Simulation summary

Compound; Symmetry; System; Theory; Association energy (As_N⁰ + V_N⁺³ ⇌ (As_N-V_N)⁺³, isolated defects minus complex) [eV]; Association energy (As_N⁰ + V_N⁺¹ ⇌ (As_N-V_N)⁺¹, isolated defects minus complex) [eV]; Association energy (As_N⁰ + V_N⁰ ⇌ (As_N-V_N)⁰, isolated defects minus complex) [eV]; Association energy (As_N⁰ + V_N⁻¹ ⇌ (As_N-V_N)⁻¹, isolated defects minus complex) [eV]
wurtzite GaN; P63mc; As on N's site next to a vacancy of N; HSE06 hybrid DFT; 0.46; 0.39; 0.82; 1.23